First-principles data

Within hybrid DFT (HSE06), a substitutionally disordered alloy of AgIn0.233Al0.767O2 (R-3m) is found to have a calculated SOC-corrected band gap of 2.49 eV, a calculated minimum direct band gap over the sampled k-points of 4.19 eV and a calculated bandgap bowing coefficient b of 0.16 eV.
Within HSE06 + SOC, valence-band holes in AlSrGeF (P4/nmm) is found to have a (S²σ/τ)_max at T = 900 K subject to abs(S) ≥ 100 μV/K of 52 ×10¹⁰ W/(m K² s).